Simulation summary

Formula & Space group & Case & Method & Result & lab value \\
\hline
ZrTiCoPd & P4mm & - & r2SCAN with spin–orbit coupling & spin part of the magnetisation 0.15 T & - \\
rhombohedral lithium niobate & R3c & - & HSE06+BSE & binding energy Eb of the lowest-energy direct exciton 0.703 eV; energy of the first bright exciton 4.624 eV; refractive index at 589 nm including excitonic effects 2.361 & refractive index 2.23 \\
Ba2PtIn2As3 & P-6m2 & - & r2SCAN+rVV10 & bulk modulus B0 59 GPa & - \\
InTiTaO6 & P-31c & - & r2SCAN & number of electrons in occupied 5d states per Ta atom 2.3; centre of gravity of the occupied Ta 5d states with respect to the top of the valence band -3.55 eV; number of electrons in occupied 2p states per O atom 4.9; centre of gravity of the occupied O 2p states with respect to the top of the valence band -2.20 eV & - \\
Ba2PdAu3Sn4 & P-4m2 & - & r2SCAN & ε2^inter(3 eV) 9.4; ε2^inter(5 eV) 6.0 & - \\
Nb2RuIr9 & P4/mmm & neutral Nb vacancy (V_Nb), supercell of 48 atoms & r2SCAN & mean outward NN displacement Δr around the defect -0.013 Å; largest host-atom relaxation distance 0.090 Å & - \\
Ca3Cd3PdO8 & R-3m & - & r2SCAN & EFG Vzz (Ca) 2.90 ×10²¹ V/m²; Ca quadrupolar asymmetry parameter ηQ 0.38; unsigned quadrupole coupling constant (QCC) of Ca 2.86 MHz; highest nuclear quadrupole resonance frequency of calcium 0.605 MHz; EFG Vzz (Cd) 6.98 ×10²¹ V/m²; Cd quadrupolar asymmetry parameter ηQ 0.60 & - \\
TiVMn & Imma & - & r2SCAN with spin–orbit coupling & Ti orbital magnetic moment (spin quantization axis along a) -0.008 μB; V orbital magnetic moment (spin quantization axis along a) -0.013 μB; orbital moment μL of V for b-axis magnetisation -0.011 μB & - \\